Simulation summary

| formula | symmetry | method | result |
|---|---|---|---|
| ScInN2 | P4/mmm | DFT-PBE | cell volume 49.36 Å³; number of formula units Z 1; volume per atom 12.34 Å³ |
| CaYLi2Pb2 | P-3m1 | PET-OMat-S (machine-learned potential) | cell volume (6 atoms) 152.5 Å³; volume per atom 25.42 Å³ |
| Co2SiZn2 | P-3m1 | WC | cell volume (5 atoms) 63.57 Å³ |
| ClMoO3 | P1 | r2SCAN+rVV10 | cell volume 175.6 Å³; number of formula units Z 2 |
| defect chalcopyrite zinc gallium selenide | - | BLYP | cell volume (Z = 2) 376.6 Å³ |
| C3Hf2Nb2 | R3m | DFT-r2SCAN | cell volume (hexagonal axes) 278.8 Å³; number of formula units Z 3; volume per atom 13.28 Å³ |
| In4AlPSb4 | R3m | vdW-DF-cx | cell volume (hexagonal axes) 972.9 Å³; number of formula units Z 3; volume per atom 32.43 Å³ |
| Hf8N8Te9 | R-3m | DFT-r2SCAN | cell volume (hexagonal axes) 1538 Å³; number of formula units Z 3 |
| Al4N3P | P-43m | DFT-PBE | cell volume (Z = 1) 102.9 Å³; volume per atom 12.86 Å³ |
| Hf3ZrO8 | Pmmm | DFT-r2SCAN | cell volume (12 atoms) 128.6 Å³ |
| Cu3Ta | Fm-3m | TM | cell volume 206.1 Å³; number of atoms in the cell 16; volume per atom 12.88 Å³ |
| Mg3TeSe2 | C2/c | DFT-r2SCAN | cell volume 539.0 Å³; number of formula units Z 4 |